Computed values

MACE-MPA-0 (machine-learned potential) run on Mo4IrPt2Ni [Amm2] finished: wavenumber of the lowest-lying optical phonon at the Brillouin zone centre (negative if imaginary) = 67.33 cm-1
r2SCAN run on YPt2Al3 [P6/mmm] finished: yttrium 4d occupation number per atom = 2.0, band center ε_4d − E_F of occupied Y states = -2.84 eV, platinum 5d occupation number per atom = 9.0, band center ε_5d − E_F of occupied Pt states = -4.28 eV, aluminum 3p occupation number per atom = 2.3, band center ε_3p − E_F of occupied Al states = -3.90 eV
r2SCAN run on Ti4Mn3Ga [P4/mmm] finished: absorptive part of the interband relative permittivity at 0.5 eV = 32, absorptive part of the interband relative permittivity at 0.75 eV = 27, absorptive part of the interband relative permittivity at 1 eV = 30, absorptive part of the interband relative permittivity at 1.25 eV = 31, absorptive part of the interband relative permittivity at 1.5 eV = 32, absorptive part of the interband relative permittivity at 2 eV = 27
r2SCAN run on ScVCo2Sb2 [Pmn21], at 300 kelvin finished: heat-carrier mean free path (median) = 66 nm, median speed of heat-carrying phonons = 3.0 km s⁻¹, median relaxation time of heat-carrying phonons = 19 ps